{"formula": "GaIn₄AsSb₄", "sg": "Imm2, No. 44", "case": "(001)-plane biaxial strain: -1.6%", "xc": "DFT-PBEsol", "average in-plane stress (σ_xx + σ_yy)/2 (tensile > 0) [GPa]": -1.088}